Simulation summary

GGA-PBE run on AgPd (space group P-6m2, hexagonal) finished: cell volume = 32.86 Å³, number of atoms in the cell = 2, volume per atom = 16.43 Å³